DFT results

Within r²SCAN, GdRu2CP (Cmcm) is found to have a net moment of 0.00 μB/formula unit.
Within r²SCAN, La2MgAl3 (R-3m) is found to have a net moment of 0.00 μB/formula unit.
Within r²SCAN, PrBiTe (P4/nmm) (remark: 4f moments left out) is found to have a net moment of 0.00 μB/formula unit.
Within r2SCAN+U, BaMnCrO6 (P-3m1) (remark: the magnetic order is undecided) is found to have a net moment of 3.00 μB/formula unit.